Simulation summary

| Formula | Symmetry | System | Functional | Electron work function [eV] |
|---|---|---|---|---|
| (041)-oriented orthorhombic Sc2Zn2Al surface | Cmmm | - | DFT (r2SCAN) | 3.7 |
| (111)-oriented L21 Zr2TiAl surface | - | top layer a half layer of Ti, then Zr | DFT (r2SCAN) | 3.3 |
| Sc3Bi2Te | C2/m | (131) surface, ending in Sc3Bi2Te over Sc3Bi2Te | r2SCAN+rVV10 | 3.7 |
| (110)-oriented tetragonal Th2NiC2 surface | I4/mmm | no spin | DFT (r2SCAN) | 2.9 |
| Ta8Rh | R-3 | (2-1-13) surface | DFT (r2SCAN) | 4.7 |
| (100)-oriented tetragonal Nb5Te4 surface | I4/m | - | DFT (PBEsol) | 4.0 |
| (010)-oriented monoclinic La8CoRuRh2 surface | P2/m | top layer La2Rh, then La2Ru | DFT (r2SCAN) | 2.8 |
| (110)-oriented cubic Sc2IrCo surface | Fm-3m | 8.9 Å film | DFT (r2SCAN) | 4.1 |